| compound | symmetry | case | theory | result | measured |
|---|---|---|---|---|---|
| BiPdNbO5 | Pm | - | perturbation theory for the dielectric response (r2SCAN) | optical dielectric constant entering the Fröhlich polaron model 6.87 | - |
| ordered Sc0.5Ga0.25Al0.25N | R3m | - | PET-MAD-S 1.6 (machine-learned potential) | second-order elastic constant C44 127.4 GPa; Poisson's ratio (Hill) 0.237; longitudinal sound speed in the polycrystalline material 9.180 km/s; v_t (polycrystal) 5.387 km/s; Debye temperature from elastic constants 824.5 K | - |
| NaAg2BiF6 | P2_1/c | - | HSE | calculated E_g^dir 5.17 eV | - |
| AlB2-type TaB2 | P6/mmm | ε_biax = -2% in the (11-20) plane | r²SCAN | lowest zone-centre optic mode frequency (negative when imaginary) 401.0 1/cm; λ 0.987; mean free path of electrons at 300 K 6.540 nm | - |
| Cu2ZnO4 | I4_1/a | - | r²SCAN | formation enthalpy -0.85 eV atom⁻¹ | - |
| Cs2MnZnAs2 | Pccm | - | r2SCAN+rVV10 | formation enthalpy -0.61 eV atom⁻¹ | - |
| FeTiS2 | P-3m1 | - | r2SCAN+rVV10 | average volume per atom 14.8 A^3/atom | - |
| YCoNi2 | R-3m | - | r²SCAN | D_calc 7.67 g/cc; decomposition energy (negative if stable) 55 meV atom⁻¹; cohesive energy 4.77 eV atom⁻¹; total DOS at the Fermi energy 0.85 per eV per atom | - |
| CsNaSnO3 | Cmcm | - | r2SCAN+rVV10 | D_calc 5.28 g/cc; cohesive energy 4.18 eV atom⁻¹ | - |
| CuAu-ordered GaSb0.5As0.5 | - | - | GGA-PBEsol | calculated bandgap energy 0.00 eV | GaSb0.5As0.5 (alloy, F-43m): band gap = 0.81 eV |
| LaCrSb2 | P4/nmm | - | GGA-PBE | D_calc 6.87 g/cc; decomposition energy (negative if stable) 72 meV atom⁻¹; cohesive energy 4.02 eV atom⁻¹; total DOS at the Fermi energy 0.51 per eV per atom | - |
| cubic Li3Bi | - | - | HSE | average volume per atom 18.6 A^3/atom | - |
| MoSBr | F-43m | - | r2SCAN+rVV10 | D_calc 5.60 g/cc; decomposition energy (negative if stable) -44 meV atom⁻¹; cohesive energy 4.45 eV atom⁻¹ | - |
| LiIr2Ga | Fm-3m | - | r²SCAN | net magnetic moment μ 0.00 μB per atom | - |
| YOs2C2 | P-3m1 | - | r²SCAN | net magnetic moment μ 0.00 μB per atom | - |
| SnCuO2 | P4mm | two-dimensional (2D) nanosheet, 1-layer | r2SCAN+D3(BJ) | cleavage energy 0.32 J/m^2 | - |
| SrTeO3 | P1 | - | DD-r2SCANH with spin-orbit coupling | lowest direct band-to-band transition energy minus band gap in DD-r2SCANH 0.07 eV | - |
| PaAu2Tl | Fm-3m | - | r²SCAN | D_calc 15.71 g/cc; decomposition energy (negative if stable) 138 meV atom⁻¹; cohesive energy 4.13 eV atom⁻¹; total DOS at the Fermi energy 0.59 per eV per atom | - |
| Cd2CoFeO6 | P2_1/c | - | r2SCAN+U | D_calc 6.88 g/cc; decomposition energy (negative if stable) 127 meV atom⁻¹ | - |
| RbIr4Si3 | P4/mmm | - | r²SCAN | D_calc 10.03 g/cc; decomposition energy (negative if stable) 106 meV atom⁻¹; cohesive energy 5.91 eV atom⁻¹; total DOS at the Fermi energy 0.22 per eV per atom | - |
| Pd | - | - | RPBE | average DOS within approximately ±0.2 eV of the Fermi level 2.099 states/eV per atom; avg. Fermi velocity v_F 2.926 10⁵ m/s | - |
| HfPt2Sn | Fm-3m | - | MS2 | calculated bandgap energy 0.00 eV | - |
| Li2CdCl4 | C2 | - | r2SCAN+rVV10 | formation enthalpy -1.78 eV atom⁻¹ | - |
| BaGeTeO6 | P312 | - | r2SCANh | average volume per atom 14.6 A^3/atom | - |
| Hg3IBr5 | Cc | - | r2SCAN+rVV10 | D_calc 6.40 g/cc; decomposition energy (negative if stable) 4 meV atom⁻¹; cohesive energy 1.74 eV atom⁻¹ | - |
| ordered W0.25Mo0.75Se0.25Te1.75 | P3m1 | (0001)-plane biaxial strain: +1.5%, cell clamped out of plane | r2SCAN+rVV10 | m_h* (harmonic average over directions) 1.144 m_e; E_strained − E_unstrained 5.804 meV atom⁻¹; average of the two in-plane principal stresses (tension taken as positive) 2.411 GPa | - |
| CuPt5O8 | P-4m2 | - | r²SCAN | D_calc 11.35 g/cc; decomposition energy (negative if stable) 40 meV atom⁻¹; cohesive energy 4.51 eV atom⁻¹; total DOS at the Fermi energy 0.39 per eV per atom | - |
| Hg2ZnN2 | I4/mmm | - | GGA-PBEsol | formation enthalpy 0.85 eV atom⁻¹ | - |
| Ba2NF | R-3m | - | HSE06@PBE | calculated lowest direct bandgap 1.998 eV | - |
| cubic BaSnO3 | Pm-3m | - | GGA-PBEsol | a-axis lattice constant 4.128 Å; D_calc 7.178 g/cc; nearest-neighbor distance averaged over all atoms 2.235 Å; minimum distance from O to its nearest neighbors 2.064 Å; d_max from O to its first coordination shell 2.064 Å | a = 4.1 Å (perovskite), density = 7.24 g/cm³ |
| KO3Br | R3m | ε_biax = +2.4% in the (0001) plane | r²SCAN | average electron effective mass 0.68 m_e | - |
| AsTeI | P3m1 | - | r2SCAN+rVV10 | D_calc 5.70 g/cc; decomposition energy (negative if stable) -30 meV atom⁻¹; cohesive energy 2.44 eV atom⁻¹ | - |